| formula | case | theory | remark | binding energy Eb (> 0 is attractive) for Nb(Zr)^• + O(i)^× -> (Nb(Zr)–O(i))^• [eV] |
|---|---|---|---|---|
| monoclinic ZrO2 | O(i)-Nb(Zr) associate | r2SCAN | Nb_Zr–O_i(+1) is lower with its parts further apart | -0.15 |